Calculated properties

Q: What does r2SCAN+SOC give for NaSr₄B₃N₆ (#229)?
A: The VB split-off energy is 0.028 eV, the VB spin splitting is 0.00 meV, the valence-band spin-splitting coefficient α is 0.00 eV Å, the conduction band spin-splitting energy is 0.00 meV and the conduction band spin splitting parameter αc is 0.00 eV Å.

Task: estimate the r2SCAN+SOC result for BaSnF₆ (#225).
Answer: VB split-off energy 0.032 eV, VB spin splitting 0.00 meV, valence-band spin-splitting coefficient α 0.00 eV Å, conduction band spin-splitting energy 0.00 meV and conduction band spin splitting parameter αc 0.00 eV Å

Q: What does r2SCAN+SOC give for K3SbTe4 (I-43m)?
A: The VB split-off energy is 0.53 eV, the VB spin splitting is 4 meV and the conduction band spin-splitting energy is 0.00 meV.

Task: estimate the r2SCAN+SOC result for CdZnSe2 (I-42d).
Answer: VB split-off energy 0.36 eV, VB spin splitting 0.00 meV, valence-band spin-splitting coefficient α 0.07 eV Å and conduction band spin-splitting energy 0.00 meV